DFT results

crystal; case; theory; remark; spread (1σ) across sites of the vertical defect level above E_v for charge 0 to +1 [eV]; spread (1σ) across sites of the vertical defect level above E_v for charge -1 to 0 [eV]
amorphous Zr2Al2O7; F on O's site; DFT-HSE06; "this method missed its lab check; a learned potential made the glass; only 2 of 6 sites gave a value"; 0.11; 1.14